DFT results

crystal & symmetry & functional & result \\
\hline
cubic Cs3H6Mn & Fm-3m & r2SCAN & states at the Fermi level per eV per atom of its element (Mn 3d) 0.63; states at the Fermi level per eV per atom of its element (H 1s) 0.18 \\
AgCd2GaS4 & Pmn21 & r2SCAN & band gap's slope at 300 K (by thermal expansion) -0.08 meV/K; band gap's zero point shift (by thermal expansion) -15 meV; band gap's shift at 300 K (by thermal expansion) -29 meV \\
orthorhombic AgHgSr2 & Amm2 & PBEsol & bulk modulus 31 GPa \\
orthorhombic F11Pu2Th & Ibam & r²SCAN+U & theoretical band gap with spin-orbit coupling 0.00 eV \\